DFT (r2SCAN) run on amorphous Ge32Se68 (remark: a learned potential made the glass) finished: static relative permittivity = 8.468